DFT results

crystal  space group  case  method  remark  result
wurtzite GaN  -  Al(Ga)-Al(Ga) associate  r2SCAN meta-GGA  -  E(d = 4.5 Å) − E(nearest pair) for q = 0 (lowest found) -0.01 eV
4H-SiC  -  P(C)-Ti(Si) associate  r2SCAN meta-GGA  -  E(d = 3.15 Å) − E(nearest pair) for q = +1 (lowest found) 0.23 eV; E(d = 3.61 Å) − E(nearest pair) for q = +1 (lowest found) 0.42 eV; E(d = 4.4 Å) − E(nearest pair) for q = +1 (lowest found) 0.49 eV
ordered Hf0.5Zr0.5O2  Pc, no. 7  F(O)-Ga(Hf) associate, an ordered alloy  r2SCAN meta-GGA  -  E(d = 3.55 Å) − E(nearest pair) for q = 0 (lowest found) 0.23 eV; E(d = 3.74 Å) − E(nearest pair) for q = 0 (lowest found) 0.32 eV; E(d = 4.45 Å) − E(nearest pair) for q = 0 (lowest found) 0.28 eV; E(d = 4.74 Å) − E(nearest pair) for q = 0 (lowest found) 0.34 eV; E(d = 4.77 Å) − E(nearest pair) for q = 0 (lowest found) 0.33 eV; E(d = 4.81 Å) − E(nearest pair) for q = 0 (lowest found) 0.33 eV
monoclinic Ga2O3  -  Ca(Ga)-Li(Ga) associate  r2SCAN meta-GGA  -  E(d = 4.47 Å) − E(nearest pair) for q = -3 (lowest found) -0.09 eV
α-Al2O3  R-3c, no. 167  Ge(Al)-N(O) associate  r2SCAN meta-GGA  -  E(d = 3.22 Å) − E(nearest pair) for q = 0 (lowest found) 0.95 eV; E(d = 3.43 Å) − E(nearest pair) for q = 0 (lowest found) 0.99 eV; E(d = 3.56 Å) − E(nearest pair) for q = 0 (lowest found) 1.01 eV; E(d = 3.86 Å) − E(nearest pair) for q = 0 (lowest found) 0.98 eV; E(d = 4.16 Å) − E(nearest pair) for q = 0 (lowest found) 0.96 eV; E(d = 4.33 Å) − E(nearest pair) for q = 0 (lowest found) 1.00 eV
c-Si  -  Ga(Si)-Sb(Si) associate  r2SCAN meta-GGA  -  E(d = 3.85 Å) − E(nearest pair) for q = 0 (lowest found) 0.31 eV; E(d = 4.52 Å) − E(nearest pair) for q = 0 (lowest found) 0.33 eV; E(d = 5.45 Å) − E(nearest pair) for q = 0 (lowest found) 0.38 eV
HfSiO4  I41/amd, no. 141  N(O)-Y(Hf) associate  r2SCAN meta-GGA  -  E(d = 4.04 Å) − E(nearest pair) for q = -2 (lowest found) -0.45 eV; E(d = 4.24 Å) − E(nearest pair) for q = -2 (lowest found) -0.39 eV; E(d = 4.35 Å) − E(nearest pair) for q = -2 (lowest found) -0.45 eV; E(d = 4.53 Å) − E(nearest pair) for q = -2 (lowest found) -0.31 eV; E(d = 4.89 Å) − E(nearest pair) for q = -2 (lowest found) -0.40 eV
zinc-blende GaP  F-43m  Mg on Ga's site next to O on P's site  r2SCAN meta-GGA  -  E(d = 4.52 Å) − E(nearest pair) for q = 0 (lowest found) 1.10 eV
monoclinic ZrO2  -  Ge(Zr)-V(O) associate  r2SCAN meta-GGA  -  E(d = 4.91 Å) − E(nearest pair) for q = +2 (lowest found) 0.65 eV; E(d = 5.02 Å) − E(nearest pair) for q = +2 (lowest found) 0.73 eV
rutile GeO2  P42/mnm  F on O's site next to Si on Ge's site  r2SCAN meta-GGA  -  E(d = 3.35 Å) − E(nearest pair) for q = +1 (lowest found) 0.10 eV; E(d = 3.45 Å) − E(nearest pair) for q = +1 (lowest found) 0.17 eV; E(d = 3.93 Å) − E(nearest pair) for q = +1 (lowest found) 0.12 eV; E(d = 4.33 Å) − E(nearest pair) for q = +1 (lowest found) 0.11 eV; E(d = 4.41 Å) − E(nearest pair) for q = +1 (lowest found) 0.13 eV
zinc-blende Si0.5Ge0.5  -  C(Si)-P(Ge) associate, an ordered alloy  r2SCAN meta-GGA  C_Si–P_Ge(+1) can rearrange into a lower defect  E(d = 4.6 Å) − E(nearest pair) for q = +1 (lowest found) -0.51 eV